Within HSE06, the (110) surface of AgCd2InS4 in I-42m (ending in AgInS2 over Cd2S2, from the bulk band edges) is found to have a surface ionization potential of 6.41 eV.

Within r²SCAN+rVV10, a (103̄) slab of Cs₈MoAs₁₄S₄ in C2 is found to have a surface ionization potential of 3.13 eV.

A (001) slab of weberite-type Ag₂ZnAlF₇ (terminated by 4 F, with Ag₂Al₂ beneath, from the bulk band edges) was studied in r²SCAN, where its surface ionization potential equals 6.40 eV.

The (10-10) surface of Ca9Sn3O2 in P-3m1 (ending in half a plane of Ca over CaSnO, 2 Ca and CaSn, from the bulk band edges) was studied in r²SCAN, where its surface ionization potential equals 2.29 eV.

A sheet of In2Te3 in C2/m (1 layer) was studied in HISS, where its surface ionization potential equals 5.48 eV.

Within r²SCAN, a (011̄1) slab of La₆Ti₃S₁₄ in P3 (terminated by a half layer of LaS, with La beneath, from the bulk band edges) is found to have a surface ionization potential of 3.75 eV.

The (001) surface of RbCuCl3 in C2/c (ending in Cl over Rb, from the bulk band edges) was studied in r²SCAN, where its surface ionization potential equals 6.09 eV.

Within HSE06, a (110) slab of Ge₃O₄ in P4₂/mbc (Ge-terminated, with O beneath, from the bulk band edges) is found to have a surface ionization potential of 5.19 eV.

Within HSE06, a (110) slab of CuSi₂P₃ in Cc (Cu-terminated, with P and Cu beneath, from the bulk band edges) is found to have a surface ionization potential of 4.77 eV.

Within r²SCAN+U, a (001) slab of Ba₂GdMoO₆ in C2/m (O-terminated, with 2 Ba beneath, from the bulk band edges) is found to have a surface ionization potential of 2.50 eV.

The (001) surface of Ba5Se4S in Immm (ending in half a plane of BaSe over BaS, from the bulk band edges) was studied in HSE06, where its surface ionization potential equals 4.98 eV.

The (010) surface of LiGaCl4 in P21/c (ending in 2 Cl (out of GaCl3) over GaCl (out of GaCl3), Cl, Li, Li, Cl, GaCl3, GaCl3 and Cl, from the bulk band edges) was studied in HSE06, where its surface ionization potential equals 9.05 eV.

A (010) slab of MgCd₄Se₅ in Cm (4.3 Å film) was studied in PBEsol, where its surface ionization potential equals 5.86 eV.

A (0001) slab of dolomite (CaMg(CO₃)₂) (terminated by a half layer of Ca, with CO₃ beneath, from the bulk band edges) was studied in HSE06, where its surface ionization potential equals 7.06 eV.

A (110) slab of cubic Zn₃N₂ (Zn₂N-terminated, with Zn₂N₂ beneath, from the bulk band edges) was studied in r²SCAN, where its surface ionization potential equals 4.16 eV.

A (011) slab of P₄O₆Se in P2₁/c was studied in r²SCAN+rVV10, where its surface ionization potential equals 6.25 eV.